Simulation summary

Crystal, Space group, System, experiment, Theory, Result
monoclinic Cu2GeS3, Cc, Al on Ge's site, -, r2SCAN with HSE06 band edges, transition level above valence band (0/-1) 0.06 eV; transition level below conduction band (0/-1) 1.14 eV
cubic GaSb(110) covered by cubic ZnTe(110), -, -, "the interface of GaSb with ZnTe: valence band offset = 0.34 eV (GaSb's edge is the higher, (110) face, crystalline ZnTe on GaSb(110), photoemission), conduction band offset = 1.25 eV (in size, crystalline ZnTe on GaSb(110), photoemission)", r2SCAN+rVV10 with HSE06 band edges, valence offset (film less substrate) -0.77 eV; conduction offset (film less substrate) 0.65 eV